Computed values

At the DFT-PBEsol level, the tantalum niobium tungsten carbide TaNb3WC5 (R3m) shows a unit-cell volume (hexagonal axes, 30 atoms) of 325.0 Å³.
According to DFT-PBEsol, Zr2TiSiO8 (C222) has a unit-cell volume (24 atoms) of 288.2 Å³.
According to PBE+D3, Heusler Cu2MnIn has a unit-cell volume (16 atoms) of 228.2 Å³.
According to r²SCAN+U, NiV2O6 (nickel metavanadate) (R3) has a unit-cell volume (hexagonal axes, 27 atoms) of 288.4 Å³ and a volume per atom of 10.68 Å³.